HfTiSi₂C₄ (P3m1) | r2SCAN+D3(BJ) | static permittivity: 16